r2SCAN+rVV10 run on tetragonal AlInMnSe4 in I-4, No. 82 finished: energy above hull = 0.0 meV/atom, cohesive energy = 3.83 eV/atom, density = 4.60 g/cm³
r2SCAN run on CuCoSiS4 in Imma finished: energy above hull = 0.0 meV/atom, cohesive energy = 4.21 eV/atom, density = 4.25 g/cm³